Calculated properties

Calculations on Al$_{4}$HfBa (F-43m) with PBE yield a volume of the unit cell of 509.2 Å³ and a number of atoms in the cell of 24.

Calculations on D03 YMg$_{3}$ with MS-B86bl yield a volume of the unit cell of 400.6 Å³ and a number of formula units Z of 4.

Calculations on UCeO$_{4}$ (R-3m) with r2SCAN+U yield a volume of the unit cell (hexagonal axes, 18 atoms) of 247.3 Å³.

Calculations on SrMgNiF6 (P-31c) with r2SCAN+U yield a volume of the unit cell (Z = 2) of 247.7 Å³ and a volume per atom of 13.76 Å³.